Simulation summary

Q: What does DD-RSH-CAM with spin-orbit coupling give for Cu2ZnSiS4 (space group Pmn21)?
A: The calculated energy by which the lowest direct gap exceeds the band gap with the DD-RSH-CAM functional is 0.00 eV.

Task: estimate the r2SCAN meta-GGA result for AmTaO2N (space group Ama2).
Answer: electronic DOS at the Fermi energy 0.12 per eV per atom

Task: estimate the r2SCAN+rVV10 result for a-Hf26Si7.3O66.7 (remark: a learned potential made the glass).
Answer: mass density 7.71 g/cm3

Task: estimate the r2SCAN with HSE06 band edges result for a H interstitial defect (H_{i}) in CaMg2As2 (space group P-3m1).
Answer: zero-phonon line for hole capture in charge state 0 1.14 eV, Franck–Condon shift for hole capture at charge 0 0.90 eV, average vibrational quantum for hole capture by a center of charge 0 63 meV, Huang–Rhys factor (lower bound) for hole capture in the 0 charge state 14.3 and classical barrier ΔE_b for non-radiative hole capture in the 0 charge state 0.02 eV

Task: estimate the r2SCAN meta-GGA result for Gd3YO6 (space group R-3).
Answer: energy offset ΔE to the next same-spin valence band 0.00 eV

Q: What does BEEF-vdW give for a neutral Ga-site vacancy (V_{Ga}) (next to 3 Pd, 2 Rh and 6 Ti) in Ti2RhPdGa2 (space group P-6m2) (36-atom supercell, referenced to the pure elements) (remark: doubtful: it includes the strain energy of another functional's geometry)?
A: The defect formation enthalpy ΔH_f is 1.7 eV.

Q: What does r2SCAN+rVV10 with HSE06 band edges give for As2Te3(001) on top of CuGaS2(110)?
A: The valence band offset (film relative to the substrate) is 0.562 eV and the conduction band offset (film relative to the substrate) is -0.957 eV.

Q: What does r2SCAN meta-GGA give for ScNiIr2B (space group P4/mmm)?
A: The nearest-neighbour Ni–B distance is 1.95 angstrom, the nearest-neighbour Ir–B distance is 2.06 angstrom and the nearest-neighbour Sc–Ir distance is 2.84 angstrom.

Q: What does r2SCAN with HSE06 band edges give for a Sm-site vacancy (V_{Sm}) in beta-RbSmMo2O8 (remark: further charges may be stable; 4f levels left out)?
A: The (-3/-2) defect level above the top of the valence band is 2.50 eV and the (-3/-2) defect level below the bottom of the conduction band is 2.61 eV.

Task: estimate the DFT (PBEsol) result for Li2In2Se3Te (space group C2) (lattice fixed to that of Li2Ga2Se3Te).
Answer: minimum optical phonon frequency ω_min at the Γ point (imaginary modes negative) 38.91 1/cm, average ε_∞ 6.767 and n_∞ (orientational average) 2.601

Q: What does r2SCAN meta-GGA give for Ni6SiSb (space group P4/mmm)?
A: The shear modulus is 91.0 GPa, the Young's modulus is 238 GPa, the Poisson's ratio is 0.31, the ρ is 9.07 g/cm3, the bulk modulus is 209 GPa and the universal anisotropy factor A_U is 0.15.

Task: estimate the r2SCAN meta-GGA result for Ba3In2(PO4)4 (space group P21/c).
Answer: one-dimensional rms displacement of Ba atoms at 0 K 0.039 angstrom, one-dimensional rms displacement of In atoms at 0 K 0.033 angstrom, one-dimensional rms displacement of P atoms at 0 K 0.041 angstrom and one-dimensional rms displacement of O atoms at 0 K 0.061 angstrom